Within EV93, CrBr$_{2}$ (chromium dibromide) [C2/m] is found to have a net magnetic moment of 0.00 μB per formula unit. Mn$_{2}$Ge [Fmmm] was studied in rev-vdW-DF2 (remark: other calculations of this phase find no net moment), where its magnetic moment equals 5.18 μB per formula unit. Within r2SCAN+SOC, PtSn$_{2}$VTe$_{8}$ [P$\bar{3}$m1] (remark: another spin order may be lower) is found to have a magnetic moment per formula unit of 1.62 μB. Be3Al2SiS8 [P-4] was studied in r2SCAN meta-GGA, where its net moment per formula unit equals 0.00 μB. Within HSE06+D3, AlLa$_{3}$Se$_{6}$ [Cmc2$_{1}$] is found to have a net magnetic moment per f.u. of 0.00 Bohr magnetons. Within r2SCAN meta-GGA, Be3ScN3 [R-3] is found to have a total moment μ$_{tot}$ of 0.00 μB per formula unit. Within optB86b-vdW, Ni$_{2}$Mn$_{3}$ [Immm] (remark: doubtful) is found to have a total spin moment of 0.00 μB/formula unit. Ag2NiO2 [R-3m] was studied in RPBE (remark: other calculations of this phase find no net moment), where its total moment μ$_{tot}$ equals 0.73 μB per formula unit. Within r2SCAN meta-GGA, Ti$_{11}$B$_{18}$C$_{2}$ [Immm] is found to have a magnetic moment of 0.00 μB/formula unit. Ge6Si6TeS23 [P1] was studied in r2SCANh, where its total magnetic moment equals 0.00 μB/formula unit. Within r2SCAN+rVV10, LaLi$_{3}$As$_{2}$ [P$\bar{3}$m1] is found to have a total magnetic moment of 0.00 μB per formula unit. Na$_{3}$CrF$_{6}$ (sodium hexafluorochromate(III)) [Ia$\bar{3}$] was studied in HSE06 hybrid DFT (remark: the magnetic order is undecided), where its net moment per formula unit equals 3.0 μB. Within r2SCAN meta-GGA, kesterite ZnAg$_{2}$SiS$_{4}$ is found to have a total spin moment per formula unit of 0.00 μB. BaFeHfO4 [I4mm] was studied in DFT-LDA (remark: another spin order may be lower), where its total spin moment per formula unit equals 2.45 μB. ZrCaTlF$_{7}$ [Cmcm] was studied in r2SCAN meta-GGA, where its magnetic moment equals 0.00 μB/formula unit. Within PW91, VCr$_{2}$O$_{4}$ [Fd$\bar{3}$m] (remark: another spin order may be lower) is found to have a total spin moment of 8.72 μB/formula unit. Rh$_{4}$Gd$_{3}$As$_{4}$ [Pmmm] was studied in r2SCAN meta-GGA (remark: the magnetic order is undecided), where its magnetic moment per formula unit equals 21.24 μB. Within r2SCAN meta-GGA, SnZrO$_{3}$ [I4/m] is found to have a magnetic moment per formula unit of 0.00 μB. Mn$_{5}$Li$_{6}$O$_{12}$ [C2] was studied in r2SCAN+U, where its net magnetic moment per f.u. equals 3.00 Bohr magnetons. Within r2SCAN meta-GGA, TaScS$_{4}$ [P2/m] is found to have a total magnetic moment of 0.00 μB per formula unit. Co$_{5}$B$_{16}$ [Pmma] was studied in r2SCAN meta-GGA, where its net magnetic moment equals 0.00 μB per formula unit. CsRbFeO2 [P212121] was studied in PBE+U, where its net magnetic moment per f.u. equals 0.00 Bohr magnetons. Within r2SCAN meta-GGA, TaC (tantalum monocarbide) [R$\bar{3}$m] is found to have a total moment μ$_{tot}$ of 0.00 μB per formula unit. Within r2SCAN+rVV10, TaCN$_{3}$ [Pmn2$_{1}$] is found to have a total moment μ$_{tot}$ of 0.00 μB per formula unit. CoFeSe3 [P21/m] was studied in r2SCAN+rVV10, where its total magnetic moment equals 0.00 μB/formula unit. CuCo$_{2}$O$_{4}$ (copper cobaltite) [Imma] was studied in r2SCAN meta-GGA (remark: the magnetic order is undecided), where its total spin moment equals 0.00 μB/formula unit. Sc$_{3}$Pd$_{4}$Ba$_{8}$O$_{18}$ [Pm$\bar{3}$m] was studied in r2SCAN meta-GGA, where its net magnetic moment equals 1.00 μB per formula unit. Within r2SCAN meta-GGA, VSiF$_{6}$ [Fm$\bar{3}$m] is found to have a net magnetic moment of 0.00 μB/formula unit. OsCu63 [Fm-3m] was studied in r2SCAN meta-GGA, where its total magnetic moment per formula unit equals 0.00 μB. Within HSEsol, ZnMgTe$_{2}$ [P$\bar{4}$m2] is found to have a net magnetic moment of 0.00 μB/formula unit. MgNiTi2O6 [R3] was studied in revPBE (remark: other calculations of this phase find no net moment), where its total moment μ$_{tot}$ equals 2.0 μB per formula unit. Within r2SCAN meta-GGA, TiP [I41md] is found to have a net magnetic moment of 0.76 μB per formula unit.